Simulation summary

orthorhombic Zn$_{5}$Cu$_{2}$Ca (Immm) by r2SCAN -> electronic density of states at the Fermi level N(E$_{F}$) 0.38 per eV per atom
Ti2CoPt2CuZn2 (P-4m2) by r2SCAN -> electronic density of states at the Fermi level N(E$_{F}$) 0.49 per eV per atom
orthorhombic Ga$_{5}$Zr$_{3}$ (Cmcm) by r2SCAN -> electronic density of states at the Fermi level N(E$_{F}$) 0.34 per eV per atom
tetragonal PuS$_{2}$ (P4/nmm) by r2SCAN -> electronic density of states at the Fermi level N(E$_{F}$) 0.34 per eV per atom
tetragonal Ag$_{2}$MgY$_{3}$ (P4/mmm) by r2SCAN -> electronic density of states at the Fermi level N(E$_{F}$) 0.77 per eV per atom
monoclinic Sn$_{4}$GaMg (P2$_{1}$/c) by r2SCAN -> electronic density of states at the Fermi level N(E$_{F}$) 0.43 per eV per atom
tetragonal AlAu$_{6}$Mg$_{2}$ (P4$_{2}$/mnm) by r2SCAN -> electronic density of states at the Fermi level N(E$_{F}$) 0.20 per eV per atom
Co2ZnGa5 (P42/m) by r2SCAN -> electronic density of states at the Fermi level N(E$_{F}$) 0.21 per eV per atom
rhombohedral In$_{2}$Ca$_{5}$ (R$\bar{3}$m) by r2SCAN -> electronic density of states at the Fermi level N(E$_{F}$) 0.15 per eV per atom
cubic TbB$_{6}$ (Pm$\bar{3}$m) by r2SCAN -> electronic density of states at the Fermi level N(E$_{F}$) 0.11 per eV per atom
orthorhombic RhLa$_{5}$Ge$_{2}$ (Pbam) by r2SCAN -> electronic density of states at the Fermi level N(E$_{F}$) 0.68 per eV per atom
tetragonal AuRhLaSi$_{2}$ (I$\bar{4}$m2) by r2SCAN -> electronic density of states at the Fermi level N(E$_{F}$) 0.65 per eV per atom
Cr2MnCo (F-43m) by r2SCAN -> electronic density of states at the Fermi level N(E$_{F}$) 0.78 per eV per atom
monoclinic GaY$_{4}$AsSe$_{2}$ (P2/m) by r2SCAN -> electronic density of states at the Fermi level N(E$_{F}$) 0.20 per eV per atom
YTe2Se (Cmcm) by r2SCAN+rVV10 -> electronic density of states at the Fermi level N(E$_{F}$) 0.15 per eV per atom
orthorhombic CoNb$_{3}$C (Cmcm) by r2SCAN -> electronic density of states at the Fermi level N(E$_{F}$) 0.65 per eV per atom
CaLa2YFe (P4/mmm) by r2SCAN -> electronic density of states at the Fermi level N(E$_{F}$) 0.87 per eV per atom
tetragonal Cu$_{8}$Ni$_{4}$Sc (I4/mmm) by r2SCAN -> electronic density of states at the Fermi level N(E$_{F}$) 0.48 per eV per atom
Pr5Ge3C (P63/mcm) by r2SCAN -> electronic density of states at the Fermi level N(E$_{F}$) 0.97 per eV per atom
SrBi2Cu2O4Te2 (I4/mmm) by r2SCAN+rVV10 -> electronic density of states at the Fermi level N(E$_{F}$) 0.33 per eV per atom
Hf2CS MAX phase (P63/mmc) by r2SCAN -> electronic density of states at the Fermi level N(E$_{F}$) 0.14 per eV per atom
Ba3Pd7Ga2 (R-3m) by r2SCAN -> electronic density of states at the Fermi level N(E$_{F}$) 0.32 per eV per atom
tetragonal Ag$_{5}$Sc$_{4}$Y (P4/mmm) by r2SCAN -> electronic density of states at the Fermi level N(E$_{F}$) 0.66 per eV per atom
SrRhAs2 (Cmcm) by r2SCAN -> electronic density of states at the Fermi level N(E$_{F}$) 0.54 per eV per atom